Crystal	Symmetry	Method	Result	measured
WCl4	P-1	r2SCAN+U+rVV10	energy above hull 31 meV/atom; density 4.39 g/cm³	WCl4 (C2/m): density = 4.624 g/cm³
CsCdAsS3	P21/c	r2SCAN+rVV10	energy above hull 0.0 meV/atom; cohesive energy 3.22 eV/atom; density 3.92 g/cm³	-
Mg30MnFeO32	P4/mmm	r2SCAN+U	energy above hull 6 meV/atom; density 3.74 g/cm³	-
RbCdP	P-6m2	r2SCAN+rVV10	energy above hull 22 meV/atom; cohesive energy 2.35 eV/atom; density 4.28 g/cm³	-